Compound	Symmetry	Method	Result
F3In	Pnma	PET-OMAD-S (machine-learned potential)	volume of the unit cell (16 atoms) 184.9 Å³
AtO5V	Cc	r2SCAN+rVV10	unit cell volume (28 atoms) 376.0 Å³
SiTa2	P4/nmm	PET-OMat-S (machine-learned potential)	cell volume (6 atoms) 100.3 Å³
GeIrLa	P63/mmc	PBEsol	unit cell volume (Z = 2) 130.5 Å³; volume per atom 21.75 Å³
MgO3Zn2	Cm	PBE	unit cell volume 295.7 Å³; number of formula units Z 4; volume per atom 12.32 Å³
Pd3Sn	R-3m	PBEsol	unit cell volume (hexagonal axes, Z = 3) 188.2 Å³
Rb2LiGaF6	Fm-3m	rev-vdW-DF2	volume of the conventional unit cell 559.3 Å³; number of formula units Z 4; volume per atom 13.98 Å³
AuC2K	P42/mmc	SevenNet-0 (machine-learned potential)	unit cell volume 213.8 Å³; number of formula units Z 2; volume per atom 26.72 Å³
NiPdPt2Sc4	R-3m	PBEsol	volume of the conventional unit cell (hexagonal axes) 404.9 Å³; number of atoms in the cell 24
monoclinic Al13Co4	C2/m	r²SCAN	volume of the conventional unit cell (102 atoms) 1430 Å³; volume per atom 14.02 Å³
Mo4NbW	C2/m	r²SCAN	unit-cell volume (12 atoms) 192.2 Å³
BaAg2Ge2	I4/mmm	r²SCAN	unit cell volume (Z = 2) 229.9 Å³
CsCl-type GaNi	-	PBEsol	cell volume (Z = 1) 23.72 Å³; volume per atom 11.86 Å³
Ta	Pm-3n	HSE06	volume of the unit cell (8 atoms) 148.3 Å³; volume per atom 18.54 Å³
NbIr	P4/mmm	PET-OMAD-S (machine-learned potential)	unit-cell volume 31.13 Å³; number of formula units Z 1
alpha-cristobalite O2Si	P41212	rigid-ion Morse (force field)	unit-cell volume (Z = 4) 159.4 Å³
BiCu2ScSe4	Amm2	PBEsol	unit cell volume (16 atoms) 388.4 Å³; volume per atom 24.28 Å³
SeZn	R3m	LDA	unit cell volume (hexagonal axes) 392.8 Å³; number of formula units Z 9
Ta4WSe10	Cm	r2SCAN+rVV10	volume of the unit cell (30 atoms) 656.7 Å³; volume per atom 21.89 Å³
Au4GaSc2Zn	P4/mmm	r²SCAN	conventional cell volume (8 atoms) 140.2 Å³
As6B5In	Cm	MACE-MPA-0 (machine-learned potential)	cell volume V 378.6 Å³; number of formula units Z 2
HgMg3S2SeTe	Cm	r2SCAN+D4+SOC	volume of the conventional unit cell (16 atoms) 424.2 Å³
1T-TaTe2	P-3m1	rVV10	unit-cell volume (3 atoms) 85.26 Å³
Co2Fe3MnNi6	Pm	PBEsol	volume of the unit cell (Z = 1) 129.2 Å³; volume per atom 10.77 Å³
OSe3Si2	P-4n2	r²SCAN	conventional cell volume 602.9 Å³; number of formula units Z 4
As2LaTi	R-3m	rMS-RPBEl	volume of the conventional unit cell (hexagonal axes) 270.4 Å³; number of formula units Z 3
AuCuNi2Pb4	P2/m	r²SCAN	volume of the unit cell (8 atoms) 165.6 Å³
Zn2GeO4	I-42m	PBEsol	volume of the unit cell 182.9 Å³; number of atoms in the cell 14
AlCl6CuMg	P1	r2SCAN+rVV10	unit cell volume 399.2 Å³; number of atoms in the cell 18; volume per atom 22.18 Å³
hcp Ir	P63/mmc	PBEsol	conventional cell volume (2 atoms) 28.29 Å³; volume per atom 14.15 Å³
AlSb	F-43m	PBEsol+D3(BJ)	conventional cell volume 230.1 Å³; number of formula units Z 4
AgCu7	P-6m2	PET-OMat-S (machine-learned potential)	volume of the conventional unit cell 110.7 Å³; number of atoms in the cell 8